DFT results

* KNaGdTaO5 (111) surface (No. 129): DFT (r2SCAN) surface formation energy 0.73 J/m^2
* MnGa2 (121) surface (No. 2): DFT (r2SCAN) surface formation energy 0.90 J/m^2
* RbK2TbV2O8 (01-11) surface (No. 164), outermost layer half a plane of Rb, subsurface KO: DFT (r2SCAN) surface formation energy 0.50 J/m^2
* LaCoGe (001) surface (No. 129): DFT (PBEsol) surface formation energy 0.46 J/m^2
* zinc blende BePo (110) surface (No. 216), 12.3 Å thick: DFT (PBEsol) surface formation energy 0.42 J/m^2
* La2MgO4 (010) surface (No. 64): DFT (r2SCAN) surface formation energy 1.12 J/m^2
* SnTe5 (10-2) surface (No. 10): DFT (r2SCAN) surface formation energy 0.13 J/m^2
* CaPt3Ga2 (10-10) surface (No. 191), outermost layer half a plane of CaPt, subsurface Ga: DFT (r2SCAN) surface formation energy 1.59 J/m^2
* Bi2SeO6 (110) surface (No. 68), 10.7 Å thick: DFT (r2SCAN) surface formation energy 0.24 J/m^2
* LaNb2Al4 (I4/mmm), (100) surface, 7.0 Å film: DFT (r2SCAN) surface formation energy 1.62 J/m^2
* Ba2ScO4 (I4/mmm), (211) surface: DFT (r2SCAN) surface formation energy 0.63 J/m^2
* (NO2)TaF6 (011) surface (No. 65): r²SCAN+rVV10 surface formation energy 0.26 J/m^2
* Y4CuTe8 (010) surface (No. 7): r²SCAN+rVV10 surface formation energy 0.62 J/m^2
* Ti2Ni2Al (100) surface (No. 127), 6.7 Å thick: hybrid DFT (HSE06) (remark: doubtful: it includes the strain energy of another functional's geometry) surface formation energy 2.48 J/m^2
* LaYPt2Ga2 (P-3m1), (10-10) surface, ending in half a plane of LaY over PtGa: DFT (r2SCAN) surface formation energy 1.48 J/m^2
* Cr3TcB8 (Pm), (111) surface, no spin: DFT (PBEsol) surface formation energy 2.60 J/m^2
* K2HgSnSe4 (100) surface (No. 121): r²SCAN+rVV10 surface formation energy 0.34 J/m^2
* anti-Ruddlesden–Popper Ca4As2O (101) surface, outermost layer half a plane of CaO, subsurface Ca: DFT (r2SCAN) surface formation energy 0.82 J/m^2
* MgAs2 (110) surface (No. 98): DFT (r2SCAN) surface formation energy 0.62 J/m^2
* CdAlBiTe (10-14) surface (No. 160): r²SCAN+rVV10 surface formation energy 0.58 J/m^2
* Ta3Hg2C2 (0001) surface (No. 166): DFT (PBEsol) surface formation energy 0.64 J/m^2
* YMn2Ge2 (001) surface (No. 139): DFT (r2SCAN) surface formation energy 1.22 J/m^2
* CaNiP2O7 (P-1), (100) surface, ending in O over O: r²SCAN+U surface formation energy 0.58 J/m^2
* NaBaHg6 (11-20) surface (No. 187): DFT (r2SCAN) surface formation energy 0.36 J/m^2